Computed values

compound  space group  case  method  remark  result
film of HfMo$_{2}$(111) on MnTiO$_{3}$(0001)  -  -  r2SCAN+rVV10  this method failed a lab check: work of separation  work of separation 3.41 J/m²
Zr$_{2}$TiVN$_{4}$  R3m  (11-20) facet, 4.6 Å film  HSE06  -  density of states within about 0.2 eV of the Fermi level 0.434 states/eV per atom